Simulation summary

r²SCAN gives orthorhombic CdSeO4 (Pmn21) an isochoric molar heat capacity at 50 K of 29.4 J/(mol K), an isochoric molar heat capacity at 100 K of 58.8 J/(mol K), an isochoric molar heat capacity at 200 K of 93.0 J/(mol K), an isochoric molar heat capacity at 298 K of 111.6 J/(mol K), an isochoric molar heat capacity at 600 K of 136.2 J/(mol K) and an isochoric molar heat capacity at 1000 K of 144.0 J/(mol K).

r2SCAN+rVV10 predicts that orthorhombic Sr11CaSb9 (Iba2) has a hull distance of 13 meV per atom, a cohesive energy of 3.57 eV per atom, a density of states at the Fermi level of 0.35 per eV per atom, a γ_band of 17.0 mJ/(mol K²), a density of 4.77 g/cm3 and an energy of formation including the spin-orbit interaction of -1.246 eV per atom.

r²SCAN gives cubic MgAgAuAl (F-43m) a hull distance of 49 meV per atom, a cohesive energy of 3.25 eV per atom, a density of states at the Fermi level of 0.22 per eV per atom, a γ_band of 2.08 mJ/(mol K²), a density of 8.88 g/cm3 and an energy of formation including the spin-orbit interaction of -0.364 eV per atom.

r²SCAN predicts that Ta6Co16Si7 G phase has an isochoric molar heat capacity at 50 K of 104 J/(mol K), an isochoric molar heat capacity at 100 K of 322 J/(mol K), an isochoric molar heat capacity at 200 K of 551 J/(mol K), an isochoric molar heat capacity at 298 K of 635 J/(mol K), an isochoric molar heat capacity at 600 K of 699 J/(mol K) and an isochoric molar heat capacity at 1000 K of 713 J/(mol K).

r2SCAN+U gives monoclinic RbMnF4·H2O (C2/c) a vib. entropy (50 K) of 27.0 J/(mol K), a vib. entropy (100 K) of 72.9 J/(mol K), a vib. entropy (200 K) of 151.2 J/(mol K), a vib. entropy (298 K) of 212.4 J/(mol K), a vib. entropy (600 K) of 336.6 J/(mol K) and a vib. entropy (1000 K) of 437.4 J/(mol K).

r2SCAN+U gives orthorhombic CaV2O5 (Pmmn) a 300 K volume of 12.67 Å3/atom, a density ρ at T = 300 K of 3.64 g/cm3, a B_static of 70 GPa, a bulk modulus (0 K) of 69 GPa, a bulk modulus (300 K) of 68 GPa and a constant-pressure heat capacity at 300 K of 148.8 J/(mol K).

r2SCAN+U predicts that monoclinic Cu2NiSnO4 (P2/m) has an isochoric molar heat capacity at 50 K of 32.8 J/(mol K), an isochoric molar heat capacity at 100 K of 71.2 J/(mol K), an isochoric molar heat capacity at 200 K of 126.4 J/(mol K), an isochoric molar heat capacity at 298 K of 156.0 J/(mol K), an isochoric molar heat capacity at 600 K of 186.4 J/(mol K) and an isochoric molar heat capacity at 1000 K of 194.4 J/(mol K).

PBEsol+DMFT predicts that NiPd (R-3m) (on the lattice of NiCu) has a γ of 23.76 mJ/(mol K²).

r²SCAN gives orthorhombic CaAu3Bi (Cmcm) a hull distance of 81 meV per atom, a cohesive energy of 3.36 eV per atom, a density of states at the Fermi level of 0.43 per eV per atom, a γ_band of 5.05 mJ/(mol K²), a density of 11.9 g/cm3 and an energy of formation including the spin-orbit interaction of -0.409 eV per atom.

PBEsol+DMFT predicts that cubic NiCu3 (Pm-3m) has a γ of 5.980 mJ/(mol K²).

r²SCAN gives orthorhombic CaIn2GaSn (Cmcm) a hull distance of 106 meV per atom, a cohesive energy of 2.86 eV per atom, a density of states at the Fermi level of 0.40 per eV per atom, a γ_band of 4.75 mJ/(mol K²), a density of 6.14 g/cm3 and an energy of formation including the spin-orbit interaction of -0.269 eV per atom.

r2SCAN, quasi-harmonic to first order, at constant pressure, with the electrons' part, if any predicts that orthorhombic Lu2ZrO5 (Cmcm) has a heat capacity at constant pressure at 300 K (r2SCAN) of 158.4 J/(mol K).

a learned potential, quasi-harmonic to first order, at constant pressure, on a structure that the potential relaxed and DFT didn't gives cubic Pm3Pd20Ge6 (Fm-3m) a molar heat capacity C_p at 300 K using a machine-learning force field of 708 J/(mol K).

r²SCAN predicts that triclinic Ag3AuSe3 (P-1) has a hull distance of 93 meV per atom, a cohesive energy of 2.84 eV per atom, a density of states at the Fermi level of 0.44 per eV per atom, a γ_band of 7.21 mJ/(mol K²), a density of 7.91 g/cm3 and an energy of formation including the spin-orbit interaction of -0.038 eV per atom.

PET-OMAD-S (machine-learned potential) predicts that trigonal MgCd2SeTe2 (P3m1) has a lowest ω_opt(Γ) (< 0 if imaginary) of 25.81 1/cm, an average linear thermal expansion coefficient at 300 K of 4.029 ppm/°C, a Grüneisen parameter at 300 K of 0.388, an isobaric heat capacity C_p at T = 300 K of 144.36 J/(mol K) and an entropy (298.15 K) of 260.76 J/(mol K).

r2SCAN+U gives triclinic AgCo2F6 (P-1) an isochoric molar heat capacity at 50 K of 41.4 J/(mol K), an isochoric molar heat capacity at 100 K of 102.6 J/(mol K), an isochoric molar heat capacity at 200 K of 171.9 J/(mol K), an isochoric molar heat capacity at 298 K of 197.1 J/(mol K), an isochoric molar heat capacity at 600 K of 216.9 J/(mol K) and an isochoric molar heat capacity at 1000 K of 221.4 J/(mol K).

r²SCAN predicts that tetragonal La2CrIr3P4 (P-4m2) has a hull distance of 0.0 meV per atom, a cohesive energy of 5.74 eV per atom, a density of states at the Fermi level of 0.38 per eV per atom, a γ_band of 8.9 mJ/(mol K²), a density of 9.92 g/cm3 and an energy of formation including the spin-orbit interaction of -1.108 eV per atom.

PBEsol+DMFT gives orthorhombic VW3Se8 (Pmm2) (under biaxial strain of -1.5% in the (010) plane, other dimensions fixed) a γ of 8.18 mJ/(mol K²).

r²SCAN gives monoclinic Y7ScO12 (C2/c) a vib. entropy (50 K) of 16 J/(mol K), a vib. entropy (100 K) of 78 J/(mol K), a vib. entropy (200 K) of 240 J/(mol K), a vib. entropy (298 K) of 386 J/(mol K), a vib. entropy (600 K) of 694 J/(mol K) and a vib. entropy (1000 K) of 940 J/(mol K).

r²SCAN gives tetragonal VFeRh2 (P4/mmm) a hull distance of 0.0 meV per atom, a cohesive energy of 5.40 eV per atom, a density of states at the Fermi level of 0.72 per eV per atom, a γ_band of 6.80 mJ/(mol K²) and a density of 9.75 g/cm3.

PBEsol+DMFT predicts that Y2Co2CSi2 (C2/m) (at 1.5 GPa) has a γ of 11.970 mJ/(mol K²).

r²SCAN gives HoCuPb (P63/mmc) (remark: 4f levels left out) a hull distance of 100 meV per atom, a density of states at the Fermi level of 0.30 per eV per atom, a γ_band of 2.10 mJ/(mol K²), a density of 10.9 g/cm3 and an energy of formation including the spin-orbit interaction of -0.440 eV per atom.

r2SCAN+rVV10 predicts that tetragonal Al2TeS2 (I41md) has an isochoric molar heat capacity at 50 K of 29.5 J/(mol K), an isochoric molar heat capacity at 100 K of 57.0 J/(mol K), an isochoric molar heat capacity at 200 K of 92.5 J/(mol K), an isochoric molar heat capacity at 298 K of 107.5 J/(mol K), an isochoric molar heat capacity at 600 K of 120.0 J/(mol K) and an isochoric molar heat capacity at 1000 K of 123.0 J/(mol K).

PBEsol+DMFT predicts that orthorhombic LaTiC (Pmmn) (lattice fixed to that of LaScC) has a γ of 10.227 mJ/(mol K²).